Ni4ZnAl3 (#123) by DFT-r2SCAN → reflectance (450 nm) 41 %, reflectance (550 nm) 40 %, reflectance (633 nm) 47 %, reflectance (650 nm) 50 %
Sm2Mn2Co15 (#166) by DFT-r2SCAN → energy of formation -0.08 eV/atom
Sr5Bi3 (P63/mcm) by DFT-r2SCAN (remark: the magnetic order is undecided) → net moment 0.12 μB/atom
PuHCl4 (#2) by r²SCAN+rVV10 → site moments (Pu) 4.70 μB
SrCu2SiS4 (#23) by DFT-r2SCAN → energy above hull 39 meV/atom, cohesive energy 4.28 eV/atom, density 3.80 g/cm³; vs experimental value: SrCu2SiS4 (trigonal): density = 3.825 g/cm³ (from X-ray cell)
Au3Zn4 (#71) by DFT-r2SCAN → states at Fermi level with spin-orbit coupling 0.25 per eV per atom
wurtzite InN (P63mc), (21-30) surface by DFT-r2SCAN → surface energy 1.53 J/m2
MnNi5 (#65) by DFT-PBEsol → plasma energy (carriers by spin, majority) 4.1 eV, states at Fermi level (carriers by spin, majority) 0.40 per eV per atom, electron phonon coupling lambda (carriers by spin, majority) 0.12, transport electron phonon coupling (carriers by spin, majority) 0.13, plasma energy (carriers by spin, minority) 2.5 eV, states at Fermi level (carriers by spin, minority) 0.59 per eV per atom
VP3O9 (P212121) by r²SCAN+U → computed least direct gap 1.79 eV
Ca3ZnO4 (Cmmm) by DFT-r2SCAN → elastic constant (C11) 239 GPa, elastic constant (C12) 85.5 GPa, elastic constant (C13) 68.0 GPa, elastic constant (C22) 161 GPa, elastic constant (C23) 112 GPa, elastic constant (C33) 222 GPa
Pd6Si2B (P-62m) by DFT-r2SCAN → mean interband ε2 from 800 to 2500 nm 15
GdPdSb (#186), (10-10) surface plane, top layer a half-occupied layer of Gd, then PdSb by DFT-r2SCAN → work function 2.28 eV
Ca3AsBr3 (#221) by r²SCAN+rVV10 → volume 29.2 Å³/atom
Ba3FeSn2O9 (P-3m1) by DFT-HSE06 → density of states within about 0.4 eV of the Fermi level 0.081 states/eV per atom, spin polarisation near the Fermi level 98.47 %, largest spin moment on one atom 3.789 μB
Au(111) on AlN(10-10) by r²SCAN+rVV10 with HSE06 band edges (remark: this method failed a lab check: a barrier's change between two metals on one substrate) → electron barrier 3.18 eV, hole barrier 2.46 eV
a-HfZrYScOx (Hf:Zr:Y:Sc = 36:28:20:16) by r²SCAN+rVV10 (remark: a learned potential made the glass) → density 6.66 g/cm³
Co4RhS8 (#12) by DFT-r2SCAN → shear modulus 47.5 GPa, Young's modulus 121 GPa, Poisson ratio 0.28, density 4.93 g/cm³, hydrostatic bulk modulus 84.8 GPa, universal anisotropy index 0.88
Si7C (Pmm2), -0.8% uniaxial strain along [100] by DFT-PBEsol → volume 17.0 Å³/atom
CoRh3Bi4P4 (P1), -3% biaxial strain in the (100) plane by WC (remark: doubtful: the average over energy may be far from the value at the Fermi level itself, and can even change the other way) → density of states within about 0.4 eV of the Fermi level 0.237 states/eV per atom
YPdAsO (#129) by DFT-r2SCAN → electrons per atom (filled shells, Y 4d) 1.4, band centre from the Fermi level (filled shells, Y 4d) -4.59 eV, electrons per atom (filled shells, Pd 4d) 9.1, band centre from the Fermi level (filled shells, Pd 4d) -3.94 eV, electrons per atom (filled shells, As 4s) 1.6, band centre from the Fermi level (filled shells, As 4s) -11.78 eV
MgHgS2 (#33) by DFT-r2SCAN → mean Bader basin volume (Mg) 6.4 Å³, mean Bader basin volume (Hg) 25.0 Å³, mean Bader basin volume (S) 32.8 Å³
KNaO (#129), 300 K by DFT-r2SCAN → frequency below which heat is carried (50%) 104 cm-1, frequency below which heat is carried (90%) 279 cm-1
PbSe2 (Pa-3), (111) surface, ending in half a plane of Pb over Se, from the bulk band edges by DFT-HSE06 → surface electron affinity 2.74 eV
GaSiSe3 (#162) by r²SCAN+rVV10 and r²SCAN → electron Frohlich coupling 0.463, electron polaron binding 11 meV, electron polaron mass 0.15 m_e, hole Frohlich coupling 1.44, hole polaron binding 35 meV, hole polaron mass 1.4 m_e
amorphous Si0.5Zr0.5O1.71N0.19 on 4H-SiC by dielectric-dependent PBE0 (remark: a learned potential made the glass) → computed insulator gap 6.069 eV
MgCd2Te3 (#9) by r²SCAN+rVV10 → energy of formation -0.69 eV/atom
HfTiN2 (#123) by DFT-r2SCAN → nearest neighbours (Hf–N) 2.20 Å, nearest neighbours (Ti–N) 2.20 Å
BaGa4Se7 (#31) by r²SCAN+rVV10 → energy of formation -1.03 eV/atom
ZrNb3V8 (#156) by DFT-r2SCAN → absorption of a small sphere in water (400 to 700 nm) 9.7 μm²/μm³, absorption of a small sphere in water (700 to 1350 nm) 3.1 μm²/μm³
Ta2PdS6 (#12) by HSE06 + SOC → undoped conductivity over relaxation time (best conducting, 300 K) 0.041 ×10¹⁸ per Ω m s, undoped conductivity over relaxation time (best conducting, 600 K) 2.1 ×10¹⁸ per Ω m s, undoped conductivity over relaxation time (best conducting, 900 K) 9.2 ×10¹⁸ per Ω m s, undoped conductivity over relaxation time (second, 300 K) 0.0051 ×10¹⁸ per Ω m s, undoped conductivity over relaxation time (second, 600 K) 0.26 ×10¹⁸ per Ω m s, undoped conductivity over relaxation time (second, 900 K) 1.1 ×10¹⁸ per Ω m s
zircon-type HfSiO4, vacancy–nitrogen defect pair (VO–NO) by DFT-HSE06 (remark: the host may rearrange around N_O–v_O(+7); N_O–v_O(+7) may not be converged) → net spin moment (charge +7) 0 μB
YScO2Te (#11) by DFT-r2SCAN → energy of formation -3.16 eV/atom